DFT results

MgLi2SiS4 (C2, #5) | PBEsol | unit cell volume 320.1 Å³ | number of formula units Z 2
AlB5N3As3 (C2, #5) | PBE+D3(BJ) | unit cell volume 378.9 Å³ | number of atoms in the cell 24
Y3Al2BN6 (P3m1, #156) | rSCAN | unit cell volume 162.6 Å³ | number of atoms in the cell 12 | volume per atom 13.55 Å³
LiHg5O3F5 (R3m, #160) | SevenNet-0 (machine-learned potential) | unit cell volume (hexagonal axes) 678.6 Å³ | number of atoms in the cell 42